crystal, space group, case, method, result, measured
Sc2SeS, R3m, -, r²SCAN+rVV10, electronic DOS in a window of about ±0.4 eV centered on the Fermi energy 0.316 states/eV per atom, -
Magnéli phase O₁₇Ti₉, -, +1% (010) biaxial strain, r²SCAN+D3(BJ)-ATM, "electronic DOS in a window of about ±0.4 eV centered on the Fermi energy 0.524 states/eV per atom; E_strain 2.452 meV/atom; average in-plane normal stress (+ tensile, − compressive) 3.628 GPa", -
Al₃O₂Y₆, "I4/mmm, #139", -, DFT (PBEsol), electronic DOS in a window of about ±0.4 eV centered on the Fermi energy 0.567 states/eV per atom; G_Hill 28.15 GPa; E_VRH 74.53 GPa; C11 119.3 GPa; C12 56.46 GPa; C13 46.93 GPa, -
Hf₃N₄Zr, "P-6m2, #187", "neutral hafnium vacancy (site 2 of 2), 32-atom supercell", DFT (r2SCAN), electronic DOS in a window of about ±0.4 eV centered on the Fermi energy 0.243 states/eV per atom, -
Fe₈Si, "I4/mmm, #139", NSP calculation, hybrid DFT (HSE06), electronic DOS in a window of about ±0.4 eV centered on the Fermi energy 0.484 states/eV per atom, -
CSiTa₂, "P6₃/mmc, #194", "neutral native tantalum interstitial, 32-atom supercell", DFT (PBEsol), electronic DOS in a window of about ±0.4 eV centered on the Fermi energy 0.367 states/eV per atom, -
AlCZr₂, "R3m, #160", -, WC, electronic DOS in a window of about ±0.4 eV centered on the Fermi energy 0.484 states/eV per atom, -
C₃Cu₂S₃, "P-1, #2", -, WC, electronic DOS in a window of about ±0.4 eV centered on the Fermi energy 0.232 states/eV per atom, -
BCLa₄Ni₂Zn₂, "I4/mmm, #139", -, optB86b-vdW, electronic DOS in a window of about ±0.4 eV centered on the Fermi energy 0.783 states/eV per atom, -
Al₈Hf₃Sc, "P3m1, #156", "neutral hafnium vacancy (next to 12 Al, 1 Hf and 3 Sc), 36-atom supercell", DFT-LDA, electronic DOS in a window of about ±0.4 eV centered on the Fermi energy 0.417 states/eV per atom, -
Nb₂Se, "C2/m, #12", -, hybrid DFT (HSE06), electronic DOS in a window of about ±0.4 eV centered on the Fermi energy 0.460 states/eV per atom, -
La4AgZn2Al, C2/m, C2/m order, DFT (PBEsol), electronic DOS in a window of about ±0.4 eV centered on the Fermi energy 0.926 states/eV per atom; energy per atom referenced to the R-3m atomic arrangement -0.050 meV/atom, -
MnNi₃, "R-3m, #166", -, DFT (r2SCAN), electronic DOS in a window of about ±0.4 eV centered on the Fermi energy 0.689 states/eV per atom; spin polarization near the Fermi level -44.45 %; maximum site-projected spin moment 3.613 Bohr magnetons, "MnNi3 (Pm-3m): ordered moment 3.18 μB (powder, for Mn, ordered, W = 0.905, neutron diffraction)"
WTiSSe3, C2/m, at 1 GPa, GFN1-xTB (tight binding), electronic DOS in a window of about ±0.4 eV centered on the Fermi energy 0.770 states/eV per atom, -
Au₃Ca₃Mg₂, "P-31m, #162", -, DFT (PBEsol), electronic DOS in a window of about ±0.4 eV centered on the Fermi energy 0.548 states/eV per atom, -
Ge₄NiPt₃Y₂, "C222, #21", "gallium incorporated on the germanium sublattice (site 2 of 3), substituted fraction x = 1/12", TM, electronic DOS in a window of about ±0.4 eV centered on the Fermi energy 0.543 states/eV per atom, -
Al₂C₂NbTi₃, "P3m1, #156", "hafnium incorporated on the niobium sublattice, substituted fraction x = 1/4", DFT (r2SCAN), electronic DOS in a window of about ±0.4 eV centered on the Fermi energy 0.373 states/eV per atom, -
Ni3CuAl4, Pmmm, -, DFT (r2SCAN), electronic DOS in a window of about ±0.4 eV centered on the Fermi energy 0.328 states/eV per atom, -
Al₆NiRh₃, "P3m1, #156", "neutral rhodium vacancy (site 2 of 3), 30-atom supercell", AM05, electronic DOS in a window of about ±0.4 eV centered on the Fermi energy 0.450 states/eV per atom, -
Au₃In₅Sn, "P3m1, #156", "neutral gold-on-indium antisite defect (site 1 of 5), 36-atom supercell", DFT (PBEsol), electronic DOS in a window of about ±0.4 eV centered on the Fermi energy 0.349 states/eV per atom, -
InMgSc₆, "P4/mmm, #123", -, hybrid DFT (HSE06), electronic DOS in a window of about ±0.4 eV centered on the Fermi energy 1.111 states/eV per atom, -
In₂Rh, "Fm-3m, #225", -, DFT (PBEsol), electronic DOS in a window of about ±0.4 eV centered on the Fermi energy 0.496 states/eV per atom; G_Hill 31.55 GPa; E_VRH 86.29 GPa; C11 150.2 GPa; C12 87.66 GPa; C44 31.75 GPa, -
Ca3PtZn3, P-1, "Cu substituting for Zn (9-fold site), 1 in 12", DFT (r2SCAN), electronic DOS in a window of about ±0.4 eV centered on the Fermi energy 0.548 states/eV per atom, -
Mo₂Nb₃Ti₂, "R-3m, #166", -, DFT (PBEsol), electronic DOS in a window of about ±0.4 eV centered on the Fermi energy 1.181 states/eV per atom, -